DFT results

We ran r2SCAN on Ba2YCu4O8 (Cmmm) and found that its energy above the convex hull is 0.0 meV per atom, its cohesive energy Ec is 5.00 eV atom⁻¹, its N(EF) is 0.15 per eV per atom, its bare Sommerfeld coefficient is 5.2 mJ/(mol K²) and its volumetric mass density is 6.15 g/cm³. Experiment gives it a Sommerfeld coefficient of 10.99 mJ/(mol K²) (normal state, above Tc) and a density of 6.1 g/cm³.

We ran r2SCAN on Zn11CaGe (C2/m, No. 12) and found that its energy above the convex hull is 102 meV per atom, its cohesive energy Ec is 1.80 eV atom⁻¹, its N(EF) is 0.24 per eV per atom, its bare Sommerfeld coefficient is 7.3 mJ/(mol K²) and its volumetric mass density is 6.73 g/cm³.